| formula | symmetry | functional | k (film, λ = 365 nm) | index of refraction of the film at 365 nm |
|---|---|---|---|---|
| Ag2CuO4 | P-1 | r²SCAN+U with the gap of HSE06, with independent particles | 1.45 | 2.74 |
| Re3ON | R-3m, rhombohedral | r²SCAN, with independent particles | 2.99 | 4.11 |
| Nd3PS2 | Immm | r²SCAN, with independent particles | 0.86 | 2.52 |
| Sr3BiO6 | R-3 | r²SCAN, with independent particles | 0.36 | 2.10 |